Q: What does r2SCAN give for AgZnF3 (Pm-3m)?
A: The electron Fröhlich coupling constant is 4.89, the e⁻ polaron binding energy is 159 meV, the polaron-renormalized electron effective mass is 1.6 m₀, the hole Fröhlich parameter α_h is 10.7 and the mean LO phonon frequency ω_LO is 30 meV.

Q: What does r2SCAN give for La2O2(SeO4) (#15)?
A: The electron Fröhlich coupling constant is 2.66, the e⁻ polaron binding energy is 148 meV, the polaron-renormalized electron effective mass is 1.2 m₀, the hole Fröhlich parameter α_h is 7.15 and the mean LO phonon frequency ω_LO is 54 meV.

Task: estimate the r2SCAN result for Li2Cr2O7·2H2O (#15).
Answer: electron Fröhlich coupling constant 5.92, hole Fröhlich parameter α_h 8.09 and mean LO phonon frequency ω_LO 62 meV

Q: What does r2SCAN+rVV10 and r2SCAN give for BaHI (#129)?
A: The electron Fröhlich coupling constant is 2.00, the e⁻ polaron binding energy is 71 meV, the polaron-renormalized electron effective mass is 0.70 m₀, the hole Fröhlich parameter α_h is 2.44, the hole-polaron binding energy E_b is 90 meV and the hole-polaron mass m_pol is 1.2 m₀.